Simulation summary

1. ZrSnS4 (P3m1): DFT (LDA) conventional cell volume 128.7 Å³, number of formula units Z 1
2. SnTe4Zn3 (No. 121): DFT-HSE06 conventional cell volume 525.7 Å³, number of formula units Z 2
3. ordered PuAs0.25P0.75 (No. 221): SevenNet-0 (machine-learned potential) conventional cell volume 187.7 Å³, number of atoms in the cell 8
4. ordered In1.5Ga0.5BAs3 (No. 156): MACE-MPA-0 (machine-learned potential) conventional cell volume 279.5 Å³, number of atoms in the cell 12